First-principles data

Compound & Symmetry & Method & Result \\
\hline
trigonal Rb$_2$PdC$_2$ & P$\bar{3}$m1 & r²SCAN & first moment of the normalized rubidium partial phonon density of states 69 1/cm; first moment of the normalized palladium partial phonon density of states 125 1/cm; first moment of the normalized carbon partial phonon density of states 606 1/cm \\
ScTe & P63/mmc & r²SCAN & first moment of the normalized scandium partial phonon density of states 165 1/cm; first moment of the normalized tellurium partial phonon density of states 115 1/cm \\
orthorhombic TiOBr & Pmmn & r2SCAN+U+rVV10 & first moment of the normalized titanium partial phonon density of states 262 1/cm; first moment of the normalized oxygen partial phonon density of states 421 1/cm; first moment of the normalized bromine partial phonon density of states 120 1/cm \\
tetragonal Mg$_6$ZnMnO$_8$ & P4/mmm & r2SCAN+U & first moment of the normalized magnesium partial phonon density of states 330 1/cm; first moment of the normalized zinc partial phonon density of states 189 1/cm; first moment of the normalized manganese partial phonon density of states 229 1/cm; first moment of the normalized oxygen partial phonon density of states 422 1/cm \\
P-phase Cu$_2$MoS$_4$ & - & r2SCAN+rVV10 & first moment of the normalized copper partial phonon density of states 149 1/cm; first moment of the normalized molybdenum partial phonon density of states 244 1/cm; first moment of the normalized sulfur partial phonon density of states 270 1/cm \\